- rhombohedral LaHI2 (No. 160): r2SCAN+rVV10 shifted to the HSE06 gap onset of direct absorption at 1 per μm 4.08 eV, theoretical onset above band gap 0.07 eV, onset of direct absorption at 10 per μm 4.40 eV, direct absorption at 589 nm 0.00 per μm, efficiency of an ideal solar cell 0.5 μm thick by direct absorption 0.0 %
- triclinic Ca2MnV2O8·2H2O (No. 2): r2SCAN+U shifted to the HSE06 gap onset of direct absorption at 1 per μm 3.67 eV, theoretical onset above band gap 0.16 eV, onset of direct absorption at 10 per μm 3.77 eV, direct absorption at 589 nm 0.00 per μm, efficiency of an ideal solar cell 0.5 μm thick by direct absorption 0.6 %
- rhombohedral Na3CrH6 (No. 148): r2SCAN shifted to the HSE06 gap onset of direct absorption at 1 per μm 5.35 eV, theoretical onset above band gap 0.65 eV, onset of direct absorption at 10 per μm 5.96 eV, direct absorption at 589 nm 0.00 per μm, efficiency of an ideal solar cell 0.5 μm thick by direct absorption 0.0 %
- rhombohedral NaBaY(BO3)2 (No. 148): r2SCAN shifted to the HSE06 gap onset of direct absorption at 1 per μm 6.59 eV, theoretical onset above band gap 0.96 eV, onset of direct absorption at 10 per μm 7.20 eV, direct absorption at 589 nm 0.00 per μm, efficiency of an ideal solar cell 0.5 μm thick by direct absorption 0.0 %
- K3ErBi2S6 (C2/m): r2SCAN+rVV10 shifted to the HSE06 gap (remark: 4f levels left out) onset of direct absorption at 1 per μm 3.31 eV, theoretical onset above band gap 0.50 eV, onset of direct absorption at 10 per μm 3.38 eV, direct absorption at 589 nm 0.00 per μm, efficiency of an ideal solar cell 0.5 μm thick by direct absorption 2.1 %
- rhombohedral YbFeF6 (No. 148): r2SCAN+U shifted to the HSE06 gap onset of direct absorption at 1 per μm 5.96 eV, theoretical onset above band gap 0.72 eV, onset of direct absorption at 10 per μm 7.43 eV, direct absorption at 589 nm 0.00 per μm, efficiency of an ideal solar cell 0.5 μm thick by direct absorption 0.0 %
- monoclinic Bi2ZnSnO6 (No. 14): r2SCAN shifted to the HSE06 gap+SOC onset of direct absorption at 1 per μm 3.66 eV, theoretical onset above band gap 0.10 eV, onset of direct absorption at 10 per μm 3.75 eV, direct absorption at 589 nm 0.00 per μm, efficiency of an ideal solar cell 0.5 μm thick by direct absorption 0.7 %
- tetragonal TiO2 (No. 139): r2SCAN shifted to the HSE06 gap onset of direct absorption at 1 per μm 4.01 eV, theoretical onset above band gap 0.91 eV, onset of direct absorption at 10 per μm 4.58 eV, direct absorption at 589 nm 0.00 per μm, efficiency of an ideal solar cell 0.5 μm thick by direct absorption 0.0 %
- orthorhombic Bi3BO6 (No. 62): r2SCAN shifted to the HSE06 gap onset of direct absorption at 1 per μm 3.59 eV, theoretical onset above band gap 0.36 eV, onset of direct absorption at 10 per μm 3.88 eV, direct absorption at 589 nm 0.00 per μm, efficiency of an ideal solar cell 0.5 μm thick by direct absorption 0.9 %
- C12H8Br2CoN4 (Pnnm): r2SCAN+rVV10 shifted to the HSE06 gap onset of direct absorption at 1 per μm 3.16 eV, theoretical onset above band gap 0.52 eV, direct absorption at 589 nm 0.00 per μm, efficiency of an ideal solar cell 0.5 μm thick by direct absorption 2.6 %
- CsH2ClF8 (P-1): r2SCAN shifted to the HSE06 gap onset of direct absorption at 1 per μm 3.98 eV, theoretical onset above band gap 0.00 eV, onset of direct absorption at 10 per μm 4.01 eV, direct absorption at 589 nm 0.00 per μm, efficiency of an ideal solar cell 0.5 μm thick by direct absorption 0.0 %
- hexagonal Sr(SH)I (No. 186): r2SCAN+rVV10 shifted to the HSE06 gap onset of direct absorption at 1 per μm 5.13 eV, theoretical onset above band gap 0.23 eV, onset of direct absorption at 10 per μm 5.60 eV, direct absorption at 589 nm 0.00 per μm, efficiency of an ideal solar cell 0.5 μm thick by direct absorption 0.0 %